Computed values

Formula & Space group & System & Theory & Remark & Result \\
\hline
Pd$_4$Au$_3$Sb$_2$ & No. 12 & - & DFT (r2SCAN) & - & unscreened plasma energy of free electrons 5.75 eV; least unscreened plasma energy over polarisations 3.87 eV; lowest plasmon 12.10 eV; plasmonic quality −ε1/ε2 at 633 nm 0.37; sunlight absorbed by an opaque piece 35 %; daylight through a 10 nm film 29 % \\
C$_{12}$H$_8$MnN$_2$Se$_3$Sn & No. 2 & - & r2SCAN+rVV10 & - & electrons per atom (filled shells, Se 4p) 4.7; band centre from the valence band top (filled shells, Se 4p) -2.25 eV \\
Cs$_2$Cu$_3$ZrF$_{12}$ & No. 166 & - & hybrid DFT (HSE06) & - & electronic permittivity 2.20; refractive index 1.48; birefringence 0.046; reflectance below the gap 0.038; electronic polarisability 20.6 Å³ per formula unit \\
Co$_3$Ir & No. 59 & - & DFT (r2SCAN) & - & sizes of spin moments (with spin-orbit coupling, Co) 2.01 μB; sizes of spin moments (with spin-orbit coupling, Ir) 0.81 μB; net spin moment (with spin-orbit coupling) 6.44 μB per formula unit \\
CsTlZnBr$_4$ & No. 11 & - & r2SCAN+rVV10 & - & electron effective mass 0.72 electron masses \\
Te(10$\bar{1}$0) [P3$_1$21]/Sb$_2$Te$_3$(0001) [R$\bar{3}$m] & - & - & r2SCAN+rVV10 & - & work of separation 0.245 J/m²; shortest distance across 3.41 Å; interface dipole 0.0378 eV \\
C$_3$H$_{10}$Cu$_2$N$_{14}$ & No. 2 & - & r2SCAN+rVV10 & - & energy above hull 357 meV/atom; cohesive energy 4.04 eV/atom; density 2.12 g/cm³ \\
TaVFe & No. 74 & - & DFT (r2SCAN) & - & bulk modulus 197 GPa \\
Cs$_2$Rb$_2$Sb$_2$O$_5$ & No. 8 & - & hybrid DFT (HSE06) & - & calculated least direct gap 3.91 eV; calculated band gap with spin-orbit coupling 3.90 eV; calculated least direct gap with spin-orbit coupling 3.90 eV \\
Mn$_5$SiP$_2$ & No. 71 & - & DFT (r2SCAN) & - & resistivity times mean free path along worst axis 21.0 ×10⁻¹⁶ Ω m² \\
Rb$_2$Li$_{14}$Pb$_3$O$_{14}$ & No. 71 & nitrogen dopant on an oxygen site, site 8l at 0 0.19 0.37 & r2SCAN with HSE06 band edges & further charges may be stable & unpaired electrons (charge +3) 2; unpaired electrons (charge +2) 1; unpaired electrons (charge 0) 1; unpaired electrons (charge -1) 0.00 \\
PtSeBr$_2$ & No. 11 & - & TPSS & - & electron effective mass 0.52 electron masses \\
LiTlO & Pmmn & - & r2SCAN+rVV10 shifted to the HSE06 gap & - & refractive index at long wavelengths 2.73; electronic permittivity 7.44; refractive index at 589 nm 4.09; birefringence at long wavelengths 0.207; birefringence at 589 nm 1.600; onset of direct absorption at 1 per μm 1.61 eV \\
Li$_2$PdGa & No. 216 & - & DFT (r2SCAN) & - & permittivity at 633 nm (ε1) -15; permittivity at 633 nm (ε2) 3.7 \\
Ca$_6$SbAs$_3$ & No. 36 & - & r2SCAN+rVV10 & - & nearest neighbours (Ca–As) 2.87 Å; nearest neighbours (Ca–Sb) 2.96 Å \\
I6 Rb2 U1 & P21/c & - & r2SCAN+U & - & calculated least direct gap 1.60 eV; calculated band gap with spin-orbit coupling 1.31 eV \\
Au(110) [Fm$\bar{3}$m]/BaZrO$_3$(100) [Pm$\bar{3}$m], coincidence cell 3 & - & - & r2SCAN+rVV10 & - & shortest distance across 2.29 Å; interface dipole 2.99 eV \\
CuSbS2 & C2/c & - & DFT (r2SCAN) & - & electron mass (along b) 0.54 m_e; electron mass (at 2° from c) 0.65 m_e; electron mass (at 2° from the normal to the bc plane) 2.2 m_e \\
Heusler Ni2HfAl & Fm-3m & - & DFT (r2SCAN) & - & volume 14 Å³ per atom \\
V$_2$ReCuAs$_2$ & No. 74 & - & DFT (r2SCAN) & - & mean distance from Re to its 9 nearest neighbours 2.625 Å \\
δ-FeAl$_3$Si$_2$ & No. 60 & - & DFT (r2SCAN) & - & bulk modulus 126 GPa \\
ZrNbSi & I4/mmm & - & DFT (r2SCAN) & - & field gradient Vzz (Zr) -5.16 ×10²¹ V/m²; field gradient's asymmetry (Zr) 0.00; quadrupole coupling size (Zr) 22.0 MHz; highest NQR line (Zr) 6.59 MHz; field gradient Vzz (Nb) -3.76 ×10²¹ V/m²; field gradient's asymmetry (Nb) 0.39 \\
SrCaHgP$_2$(100) & No. 36 & 8.5 Å film & hybrid DFT (HSE06) & - & mean distance to the nearest neighbour 2.672 Å; distance between the film's outermost nuclei 6.821 Å; shortest distance between two atoms 2.496 Å \\
Sr$_2$PdF$_6$ & No. 64 & - & hybrid DFT (HSE06) & - & calculated band gap 3.9 eV \\
ScPtGe & P-62m & - & DFT (r2SCAN) & - & calculated band gap with spin-orbit coupling 0.00 eV \\
HfSi2O6 & C2/c & - & hybrid DFT (HSE06) & - & volume 13 Å³ per atom \\
Co$_4$Pt(121) & No. 87 & - & DFT (r2SCAN) & on (121), nearest to Co & barrier to splitting adsorbed H2S in r2SCAN 0.32 eV; transition-state energy for splitting H2S in r2SCAN -0.327 eV \\
NaV$_2$Cl$_6$ & No. 12 & - & r2SCAN+U & - & unscreened plasma energy of free electrons 0.35 eV; least unscreened plasma energy over polarisations 0.12 eV; lowest plasmon 0.62 eV; width of clear window above plasmon 4.44 eV; sunlight absorbed by an opaque piece 90 %; daylight through a 10 nm film 97 % \\
NiV$_2$O$_6$ & No. 12 & at 300 K & r2SCAN+U & - & frequency below which heat is carried (50%) 84 cm-1; frequency below which heat is carried (90%) 492 cm-1 \\
Ba$_4$Zn$_3$ & No. 139 & - & r2SCAN+rVV10 & - & electrons per atom (filled shells, Ba 5p) 6.0; band centre from the Fermi level (filled shells, Ba 5p) -14.34 eV; electrons per atom (filled shells, Zn 3d) 10; band centre from the Fermi level (filled shells, Zn 3d) -7.29 eV \\
Ba3Mg2Bi2Sb2 & C2/m & - & r2SCAN+rVV10 & - & quadrupole coupling size (Bi) 140 MHz; highest NQR line (Bi) 23.3 MHz; field gradient Vzz (Sb) 43.8 ×10²¹ V/m²; field gradient's asymmetry (Sb) 0.27; quadrupole coupling size (Sb) 575 MHz; highest NQR line (Sb) 170 MHz \\
RuAl$_2$ & No. 139 & -1% uniaxial strain along [110] & DFT-PBEsol & - & energy relative to the unstrained cell 1.354 meV/atom; uniaxial stress, positive in tension -3.058 GPa \\